DFT results

Calculations on Sr2Pt3GaSi4 in P-4m2 with r2SCAN meta-GGA yield an elastic constant C11 of 183 GPa, an elastic constant C12 of 64.8 GPa, an elastic constant C13 of 92.3 GPa, an elastic constant C33 of 186 GPa, an elastic constant C44 of 46.7 GPa and an elastic constant C66 of 30.6 GPa.
With r2SCAN meta-GGA, we obtain for AgAsSe2 in R-3m a bulk modulus B_0 of 72 GPa.
Calculations on KNiScS3 in P21/m with r2SCAN meta-GGA yield a net magnetization of 0.00 μB/atom.
With r2SCAN meta-GGA, we obtain for a (1 0 0)-oriented LiInAlSi2N5 surface in P21 an E_surf of 1.95 J/m2.